Computed values

## TaN deposited on diamond(110)
r2SCAN with HSE06 band edges results
remark: this method failed its lab check
Ec − EF at the interface: 4.03 eV
EF − Ev at the interface: 1.27 eV